formula; space group; functional; volume of the unit cell [Å³]; number of atoms in the cell
tetragonal Mg2Zn3O5; No. 119; rigid-ion Morse (force field); 236.7; 20